## LaGaSbBi (space group C2221)
GGA-PBEsol results
conventional cell volume: 446.9 Å³
number of atoms in the cell: 16

## trigonal Al2MoWN4 (space group P3m1, #156)
r²SCAN results
conventional cell volume (8 atoms): 88.98 Å³
volume per atom: 11.12 Å³

## orthorhombic ZnPt (space group Pmmn, #59)
r²SCAN results
conventional cell volume: 58.08 Å³
number of formula units Z: 2
volume per atom: 14.52 Å³

## orthorhombic Pb2TlCsF6 (space group Pmc2_1, #26)
r²SCAN+rVV10 results
conventional cell volume (20 atoms): 400.4 Å³